Simulation summary

[PBE] AlNiB in Cmcm: mass density = 4.97 g/cm^3, cohesion energy = 4.92 eV atom⁻¹, electronic density of states at the Fermi level N(E_F) = 0.35 per eV per atom
[r2SCAN+U] wurtzite CoO in P63mc: mass density = 5.21 g/cm^3, formation energy ΔE_cp relative to the most competing phases = -79 meV per atom; vs lab value: CoO (rocksalt, Fm-3m): density = 6.5 g/cm³
[r2SCAN+rVV10] ZrCu2Br6 in Cm: mass density = 4.72 g/cm^3, formation energy ΔE_cp relative to the most competing phases = 17 meV per atom, cohesion energy = 3.59 eV atom⁻¹
[r2SCAN+rVV10] CoRbO2 in Ima2: mass density = 4.57 g/cm^3, cohesion energy = 4.33 eV atom⁻¹; vs lab value: CoRbO2 (orthorhombic, Pbca): density = 4.46 g/cm³ (powder, directly measured, not X-ray density)
[r2SCAN] FeSe in P4/nmm: mass density = 5.02 g/cm^3, cohesion energy = 4.01 eV atom⁻¹; vs lab value: density = 6.7 g/cm³ (300 K), cohesive energy = 707 kJ/mol (heats of formation)
[PBE] ZnIr2CeSi in P4/nmm: mass density = 11.57 g/cm^3, cohesion energy = 5.79 eV atom⁻¹, electronic density of states at the Fermi level N(E_F) = 1.14 per eV per atom
[r2SCAN+rVV10] K2HgSn in Cmcm: mass density = 4.53 g/cm^3, cohesion energy = 1.83 eV atom⁻¹
[r2SCAN] GaLiH4 in Cmcm: mass density = 2.09 g/cm^3, formation energy ΔE_cp relative to the most competing phases = 9 meV per atom, cohesion energy = 2.45 eV atom⁻¹
[r2SCAN] spinel VFe2O4: mass density = 5.08 g/cm^3, formation energy ΔE_cp relative to the most competing phases = 63 meV per atom, cohesion energy = 5.54 eV atom⁻¹, electronic density of states at the Fermi level N(E_F) = 0.33 per eV per atom
[r2SCAN] Au2GeS3 in Cmc21: mass density = 5.55 g/cm^3, formation energy ΔE_cp relative to the most competing phases = 47 meV per atom, cohesion energy = 3.47 eV atom⁻¹
[r2SCAN] InAlCm2O6 in P21/c: mass density = 10.03 g/cm^3, cohesion energy = 6.11 eV atom⁻¹
[r2SCAN+rVV10] UAgCl4 in P3: mass density = 5.93 g/cm^3, formation energy ΔE_cp relative to the most competing phases = 65 meV per atom, cohesion energy = 4.18 eV atom⁻¹